DFT results

Calculations on non-crystalline SiC9 (mass density 3.299 g cm⁻³) with r²SCAN+rVV10 (remark: a learned potential made the glass; the glass is under strong stress) yield a specific heat capacity in the harmonic approximation at 500 K of 1.13 J g⁻¹ K⁻¹ and a specific heat capacity in the harmonic approximation at 600 K of 1.29 J g⁻¹ K⁻¹.
Calculations on Y3Rh9B2As in P-3m1 with DFT (r2SCAN) yield a g(EF) of 0.58 per eV per atom.
With DFT (r2SCAN), we obtain for Ni4Y3Si4 in Immm an average QTAIM atomic volume of Y of 14.8 Å3, an average QTAIM atomic volume of Ni of 16.2 Å3 and an average QTAIM atomic volume of Si of 18.1 Å3.
With DFT (r2SCAN), we obtain for Ni2MgP in Pnma a single-axis rms displacement u_rms (Mg, 298 K) of 0.089 Å, a single-axis rms displacement u_rms (Ni, 298 K) of 0.079 Å and a single-axis rms displacement u_rms (P, 298 K) of 0.068 Å.
With r²SCAN+rVV10, we obtain for MnH2C6O4S in C2/c an average on-site force constant of Mn of 150 N/m, an average on-site force constant of H of 226 N/m, an average on-site force constant of C of 762 N/m, an average on-site force constant of O of 404 N/m and an average on-site force constant of S of 339 N/m.
With hybrid DFT (HSE06), we obtain for Mg2InSbO6 in R3 a theoretical minimum direct energy gap of 4.27 eV, a theoretical electronic band gap Eg with SOC included of 4.15 eV, a D_calc of 5.67 g/cm³ and a decomposition energy (negative if stable) of -3 meV per atom. In experiments on Mg2InSbO6 (rhombohedral Mg3TeO6 type, R-3), the density is 5.43 g/cm³ (X-ray density).
With DFT (r2SCAN), we obtain for PtCo5 in Cmmm (remark: without LO-TO splitting) a top zone-centre optical mode of 259 cm^-1.
With DFT (r2SCAN), we obtain for YZrAs2 in P4/mmm a Drude plasma frequency of 4.78 eV, an rms band velocity at the Fermi level of 7.28 ×10⁵ m/s, an interconnect figure of merit ρλ of 16.0 ×10⁻¹⁶ Ω m², a smallest intraband plasma frequency of 4.62 eV, a maximum Drude plasma frequency of 5.09 eV and a resistivity scaling figure of merit ρλ for the best axis of 14.5 ×10⁻¹⁶ Ω m².
With r²SCAN+rVV10, we obtain for wurtzite-derived Zn2PN3 a maximum acousto-optic figure of merit M2 for longitudinal waves of 1.70 10⁻¹⁵ s³/kg, a maximum Brillouin figure of merit n⁷p²/(ρv) of 12.2 10⁻⁹ m² s/kg, a pressure derivative of the average refractive index (dn/dP) of -1.91 10⁻³ per GPa and a maximum stress-optic coefficient of 5.40 per TPa.
With DFT (r2SCAN), we obtain for Ti4YLa3O14 in R-3m an EFG Vzz (La) of -18.0 ×10²¹ V/m², an asymmetry parameter of the electric field gradient at La of 0.11, an abs(CQ) for La of 89.8 MHz, a La NQR frequency ν_NQR (highest line) of 19.2 MHz, an EFG Vzz (Y) of -20.2 ×10²¹ V/m² and an asymmetry parameter of the electric field gradient at Y of 0.00.
Calculations on MgFe2Cl8 in C2/m with r²SCAN+U+rVV10 yield a splitting between the top valence band and the next same-spin band of 0.00 eV.
With r²SCAN+rVV10, we obtain for the TlScS2O8 (0001) surface in P-3m1 a surface ionization potential (IP) of 7.02 eV.
With DFT (r2SCAN), we obtain for MoVP2 in Pmm2 (1/1 SL) a volume of 13.8 Å^3/atom.
Calculations on TaCo4Pd in F-43m with DFT (r2SCAN) yield a g(EF) of 1.08 per eV per atom.
Calculations on the Aurivillius-phase Ta2Bi2CaO9 (111) surface in Cmc21 with DFT (r2SCAN) yield a surface energy γ of 1.01 J m-2.
Calculations on SnHgAg2SeS3 in Cm with r²SCAN + SOC (remark: The undoped crystal's own electrons and holes change the coefficient by 10 μV/K or more up to 10¹⁸ per cm³ at 300 K, up to 10¹⁹ at 600 K and up to 10²⁰ at 900 K, and the second set's often at heavier doping and lower temperature too. Those values, of which some even have their sign reversed, hang on the gap, and on giving electrons and holes the same relaxation time. r2SCAN usually makes a gap too narrow. HSE06 gives these bands a gap of 0.83 eV) yield an intrinsic charge-carrier density (ni, 300 K) of 5.8e+16 per cm³, an intrinsic charge-carrier density (ni, 600 K) of 1.7e+18 per cm³ and an intrinsic charge-carrier density (ni, 900 K) of 7.4e+18 per cm³.